DFT results

CaMgIn4S8 (R3m, #160); r²SCAN (remark: without LO-TO splitting); top zone-centre optical mode 377 1/cm
Cu2InGaS4 (I-4), +1.5% uniaxial strain along [110]; r²SCAN (remark: without LO-TO splitting); top zone-centre optical mode 338 1/cm
CuAlSn2O6 (R3, #146); DFT-LDA (remark: without LO-TO splitting); top zone-centre optical mode 642 1/cm
AgPbSeF (P4/nmm, #129), (001) biaxial strain, ε = -0.5%; GGA-PBEsol (remark: without LO-TO splitting); top zone-centre optical mode 249 1/cm